FeIr2W (I4/mmm) | DFT (r2SCAN) | energy above the hull (EAH): 36 meV/atom | E_coh: 6.97 eV/atom | density of states at the Fermi energy: 0.52 per eV per atom | bare linear specific-heat coefficient γ_b: 4.88 mJ/(mol K²) | theoretical density: 18.43 g/cm3 | formation energy with SOC: -0.247 eV/atom
ordered Ba3PI1.5Cl0.5 (C2/m) | r2SCAN+rVV10 | energy above the hull (EAH): 0.0 meV/atom | E_coh: 3.97 eV/atom | density of states at the Fermi energy: 0.41 per eV per atom | bare linear specific-heat coefficient γ_b: 5.82 mJ/(mol K²) | theoretical density: 4.72 g/cm3 | formation energy with SOC: -1.788 eV/atom
LiMgPdSn-type AlCoMnNi | DFT (r2SCAN) | energy above the hull (EAH): 0.0 meV/atom | E_coh: 4.55 eV/atom | density of states at the Fermi energy: 0.20 per eV per atom | bare linear specific-heat coefficient γ_b: 1.84 mJ/(mol K²) | theoretical density: 7.04 g/cm3
MoPtTiV (F-43m) | DFT (r2SCAN) | energy above the hull (EAH): 91 meV/atom | E_coh: 5.65 eV/atom | density of states at the Fermi energy: 1.16 per eV per atom | bare linear specific-heat coefficient γ_b: 10.92 mJ/(mol K²) | theoretical density: 10.9 g/cm3 | formation energy with SOC: -0.493 eV/atom
AlMg2Pd5 (Pbam) | DFT (r2SCAN) | energy above the hull (EAH): 0.0 meV/atom | E_coh: 4.20 eV/atom | density of states at the Fermi energy: 0.20 per eV per atom | bare linear specific-heat coefficient γ_b: 3.84 mJ/(mol K²) | theoretical density: 8.47 g/cm3
Ge4Nb3Ti3 (Amm2) | DFT (r2SCAN) | energy above the hull (EAH): 22 meV/atom | E_coh: 5.53 eV/atom | density of states at the Fermi energy: 0.36 per eV per atom | bare linear specific-heat coefficient γ_b: 8.5 mJ/(mol K²) | theoretical density: 7.26 g/cm3
IrMoV2 (P4/mmm) | DFT (r2SCAN) | energy above the hull (EAH): 59 meV/atom | E_coh: 5.90 eV/atom | density of states at the Fermi energy: 0.99 per eV per atom | bare linear specific-heat coefficient γ_b: 9.32 mJ/(mol K²) | theoretical density: 11.58 g/cm3 | formation energy with SOC: -0.377 eV/atom
BaCu2P4 (Fddd) | DFT (r2SCAN) | energy above the hull (EAH): 0.0 meV/atom | E_coh: 3.92 eV/atom | density of states at the Fermi energy: 0.11 per eV per atom | bare linear specific-heat coefficient γ_b: 1.75 mJ/(mol K²) | theoretical density: 4.91 g/cm3